Computed values

| Formula | Symmetry | Functional | Volume of the unit cell [Å³] | Number of formula units Z |
|---|---|---|---|---|
| GaAl$_2$BAs$_4$ | Amm2 | PET-OMAD-S (machine-learned potential) | 326.8 | 2 |